First-principles data

Formula; Symmetry; Functional; Result
NdAl3(BO3)4; C2/c, No. 15; r2SCAN; effective mass of electrons 2.00 m_0
Ni12GeB5; Immm, No. 71; r2SCAN; "real part of the dielectric function at 633 nm -6.8; imaginary part of the dielectric constant at a wavelength of 633 nm 21"